With PBEsol, we obtain for IrLa₂ [R3̄m] a volume of the conventional unit cell (hexagonal axes, Z = 3) of 270.5 Å³.